| Formula | Symmetry | Theory | Result | measured |
|---|---|---|---|---|
| EuRuTeO6 | No. 163 | r²SCAN | plasma frequency 0.64 eV; rms Fermi velocity 0.59 ×10⁵ m/s; resistivity times mean free path 92.2 ×10⁻¹⁶ Ω m²; lowest plasma frequency 0.55 eV; highest plasma frequency 0.68 eV; resistivity times mean free path along best axis 85.7 ×10⁻¹⁶ Ω m² | - |
| Zr7Co2Se2 | Imm2 | r²SCAN | plasma frequency 2.15 eV; rms Fermi velocity 1.97 ×10⁵ m/s; resistivity times mean free path 23.3 ×10⁻¹⁶ Ω m²; lowest plasma frequency 1.29 eV; highest plasma frequency 3.21 eV; resistivity times mean free path along best axis 11.7 ×10⁻¹⁶ Ω m² | - |
| Ti6RhSe2 | No. 189 | r²SCAN | plasma frequency 3.09 eV; rms Fermi velocity 3.17 ×10⁵ m/s; resistivity times mean free path 17.5 ×10⁻¹⁶ Ω m²; lowest plasma frequency 1.97 eV; highest plasma frequency 4.58 eV; resistivity times mean free path along best axis 8.15 ×10⁻¹⁶ Ω m² | - |
| ZrPdPtZn | F-43m | r²SCAN | plasma frequency 5.19 eV; rms Fermi velocity 5.57 ×10⁵ m/s; resistivity times mean free path 10.6 ×10⁻¹⁶ Ω m² | - |
| Nb3Ag2 | No. 139 | r²SCAN | plasma frequency 4.58 eV; rms Fermi velocity 4.58 ×10⁵ m/s; resistivity times mean free path 11.5 ×10⁻¹⁶ Ω m²; lowest plasma frequency 4.18 eV; highest plasma frequency 4.76 eV; resistivity times mean free path along best axis 10.6 ×10⁻¹⁶ Ω m² | - |
| gold | - | r²SCAN | plasma frequency 9.15 eV; rms Fermi velocity 14.5 ×10⁵ m/s; resistivity times mean free path 8.51 ×10⁻¹⁶ Ω m² | plasma energy = 8.6 eV (Drude model) |
| silver(I) orthoborate | No. 155 | r²SCAN | plasma frequency 1.19 eV; rms Fermi velocity 2.06 ×10⁵ m/s; resistivity times mean free path 125 ×10⁻¹⁶ Ω m²; lowest plasma frequency 0.95 eV; highest plasma frequency 1.29 eV; resistivity times mean free path along best axis 116 ×10⁻¹⁶ Ω m² | - |
| iron monoantimonide | No. 51 | r2SCAN+rVV10 | plasma frequency 4.18 eV; rms Fermi velocity 5.33 ×10⁵ m/s; resistivity times mean free path 16.8 ×10⁻¹⁶ Ω m²; lowest plasma frequency 3.43 eV; highest plasma frequency 4.62 eV; resistivity times mean free path along best axis 13.6 ×10⁻¹⁶ Ω m² | - |
| Y2Ni2Si | No. 15 | r²SCAN | plasma frequency 2.28 eV; rms Fermi velocity 2.44 ×10⁵ m/s; resistivity times mean free path 24.9 ×10⁻¹⁶ Ω m²; lowest plasma frequency 2.04 eV; highest plasma frequency 2.59 eV; resistivity times mean free path along best axis 20.5 ×10⁻¹⁶ Ω m² | - |
| TaNbB3 | Cmcm | r²SCAN | plasma frequency 5.68 eV; rms Fermi velocity 6.79 ×10⁵ m/s; resistivity times mean free path 10.9 ×10⁻¹⁶ Ω m²; lowest plasma frequency 4.87 eV; highest plasma frequency 6.39 eV; resistivity times mean free path along best axis 8.87 ×10⁻¹⁶ Ω m² | - |
| La2PdPt4Zn3 | No. 115 | r²SCAN | plasma frequency 3.42 eV; rms Fermi velocity 4.55 ×10⁵ m/s; resistivity times mean free path 21.7 ×10⁻¹⁶ Ω m²; lowest plasma frequency 3.08 eV; highest plasma frequency 3.57 eV; resistivity times mean free path along best axis 20.6 ×10⁻¹⁶ Ω m² | - |
| LiScPtIn | No. 216 | r²SCAN | plasma frequency 4.33 eV; rms Fermi velocity 4.37 ×10⁵ m/s; resistivity times mean free path 12.0 ×10⁻¹⁶ Ω m² | - |
| ScRhAu2 | P4/mmm | r²SCAN | plasma frequency 3.00 eV; rms Fermi velocity 5.67 ×10⁵ m/s; resistivity times mean free path 35.0 ×10⁻¹⁶ Ω m²; lowest plasma frequency 2.67 eV; highest plasma frequency 3.15 eV; resistivity times mean free path along best axis 30.5 ×10⁻¹⁶ Ω m² | - |
| HfTi2AuC | P4/mmm | r²SCAN | plasma frequency 2.74 eV; rms Fermi velocity 3.59 ×10⁵ m/s; resistivity times mean free path 24.8 ×10⁻¹⁶ Ω m²; lowest plasma frequency 2.51 eV; highest plasma frequency 2.85 eV; resistivity times mean free path along best axis 22.3 ×10⁻¹⁶ Ω m² | - |
| Mg9AgIn2 | No. 123 | r²SCAN | plasma frequency 6.67 eV; rms Fermi velocity 9.96 ×10⁵ m/s; resistivity times mean free path 11.5 ×10⁻¹⁶ Ω m²; lowest plasma frequency 6.18 eV; highest plasma frequency 6.90 eV; resistivity times mean free path along best axis 10.9 ×10⁻¹⁶ Ω m² | - |
| LaMgNiGe2 | No. 129 | r²SCAN | plasma frequency 3.70 eV; rms Fermi velocity 5.58 ×10⁵ m/s; resistivity times mean free path 21.6 ×10⁻¹⁶ Ω m²; lowest plasma frequency 1.78 eV; highest plasma frequency 4.36 eV; resistivity times mean free path along best axis 16.0 ×10⁻¹⁶ Ω m² | - |
| Y2Pt3CuSi4 | P-4m2 | r²SCAN | plasma frequency 5.23 eV; rms Fermi velocity 7.26 ×10⁵ m/s; resistivity times mean free path 13.2 ×10⁻¹⁶ Ω m²; lowest plasma frequency 4.23 eV; highest plasma frequency 5.67 eV; resistivity times mean free path along best axis 11.3 ×10⁻¹⁶ Ω m² | - |
| Co3NiSi4 | R3 | r²SCAN | plasma frequency 3.22 eV; rms Fermi velocity 3.18 ×10⁵ m/s; resistivity times mean free path 16.0 ×10⁻¹⁶ Ω m²; lowest plasma frequency 2.52 eV; highest plasma frequency 3.51 eV; resistivity times mean free path along best axis 13.6 ×10⁻¹⁶ Ω m² | - |
| La2NiCuC | No. 123 | r²SCAN | plasma frequency 4.29 eV; rms Fermi velocity 4.14 ×10⁵ m/s; resistivity times mean free path 11.9 ×10⁻¹⁶ Ω m²; lowest plasma frequency 3.65 eV; highest plasma frequency 5.35 eV; resistivity times mean free path along best axis 7.60 ×10⁻¹⁶ Ω m² | - |
| Mg2PtGe | No. 11 | r²SCAN | plasma frequency 5.38 eV; rms Fermi velocity 7.20 ×10⁵ m/s; resistivity times mean free path 13.1 ×10⁻¹⁶ Ω m²; lowest plasma frequency 4.34 eV; highest plasma frequency 6.58 eV; resistivity times mean free path along best axis 9.23 ×10⁻¹⁶ Ω m² | - |
| δ-zirconium(II) hydride | - | r²SCAN | plasma frequency 3.25 eV; rms Fermi velocity 2.59 ×10⁵ m/s; resistivity times mean free path 13.5 ×10⁻¹⁶ Ω m² | - |
| WFe4Al5 | No. 123 | r²SCAN | plasma frequency 3.19 eV; rms Fermi velocity 3.70 ×10⁵ m/s; resistivity times mean free path 19.4 ×10⁻¹⁶ Ω m²; lowest plasma frequency 2.76 eV; highest plasma frequency 3.38 eV; resistivity times mean free path along best axis 16.9 ×10⁻¹⁶ Ω m² | - |
| Ba4PdBi | No. 15 | r²SCAN | plasma frequency 1.35 eV; rms Fermi velocity 2.26 ×10⁵ m/s; resistivity times mean free path 65.3 ×10⁻¹⁶ Ω m²; lowest plasma frequency 1.09 eV; highest plasma frequency 1.50 eV; resistivity times mean free path along best axis 52.7 ×10⁻¹⁶ Ω m² | - |
| Sc3IrGe3 | No. 62 | r²SCAN | plasma frequency 1.49 eV; rms Fermi velocity 1.75 ×10⁵ m/s; resistivity times mean free path 46.0 ×10⁻¹⁶ Ω m²; lowest plasma frequency 1.29 eV; highest plasma frequency 1.58 eV; resistivity times mean free path along best axis 39.6 ×10⁻¹⁶ Ω m² | - |